First-principles data

At the r2SCAN+rVV10 level, O2 Pb1 Sr1 (space group P4mm, tetragonal) shows a calculated bandgap of 1.69 eV. According to r2SCAN+rVV10, Al1 Cs6 K3 Sb4 (space group P63/mmc, hexagonal) has a calculated bandgap of 1.12 eV. According to HSE06, Ho1 O4 Rb2 Y1 (space group P-3m1, trigonal) (remark: 4f levels left out) has a calculated bandgap of 5.33 eV. According to HSE06, Hg1 Li2 Se4 Si1 (space group Ama2, orthorhombic) has a calculated bandgap of 2.05 eV. According to r2SCAN, Au3 Zn5 Zr2 (space group Cmc21, orthorhombic) has a calculated bandgap of 0.00 eV. At the LDA level, Cu7 Ni2 (space group P-31m, trigonal) shows a calculated bandgap of 0.00 eV. At the HSE06 level, F1 Mn1 O1 (space group Imma, orthorhombic) shows a calculated bandgap of 3.26 eV. According to HSE06, F1 Mn2 O3 (space group Imma, orthorhombic) has a calculated bandgap of 1.57 eV. According to HSE06, Hg1 Se1 Te1 Zn1 (space group R3m, rhombohedral) has a calculated bandgap of 0.58 eV. At the HSE06 level, Be4 Cd1 Te5 (space group I-4m2, tetragonal) shows a calculated bandgap of 2.47 eV. At the r2SCAN level, Au1 In8 Pd6 (space group R-3, rhombohedral) shows a calculated bandgap of 0.00 eV. At the G0W0 with spin-orbit coupling level, O24 Pb3 Sn1 Ti4 W4 (space group P1, triclinic) shows a calculated bandgap of 3.25 eV.